r2SCAN+rVV10 run on Sr3Ag4Sb4 (Immm) finished: incompressibility = 57 GPa
HSE06 hybrid DFT run on Ba6 O8 Sn1 (Fm3̄m) finished: incompressibility = 79 GPa
r2SCAN meta-GGA run on Ag2 Ca2 Y1 (P4/mbm) finished: incompressibility = 43 GPa
r2SCAN meta-GGA run on Au3 Li3 Mn2 (Pmmm) (remark: not the ground state) finished: incompressibility = 63 GPa
r2SCAN meta-GGA run on Ga2 Mg1 N4 Sn1 (Pmn2₁) finished: incompressibility = 162 GPa
r2SCAN meta-GGA run on In1 N3 Sc2 (P3̄m1) finished: incompressibility = 204 GPa
r2SCAN+rVV10 run on Ag2 Ge1 S1 Te2 (Cmc2₁) finished: incompressibility = 49 GPa
r2SCAN meta-GGA run on Mg1 Sn1 Y1 (I4/mmm) finished: incompressibility = 61 GPa
MACE-MPA-0 (machine-learned potential) run on Ni3CuAl4 (P2/m) finished: incompressibility = 147 GPa
r2SCAN meta-GGA run on Pd5 Si1 Zn1 (P4/mmm) finished: incompressibility = 171 GPa
MACE-MPA-0 (machine-learned potential) run on Co1 Ir1 Ni1 Si6 (Imm2) finished: incompressibility = 171 GPa
r2SCAN+rVV10 run on S1 Y2 (P4/nmm) finished: incompressibility = 70 GPa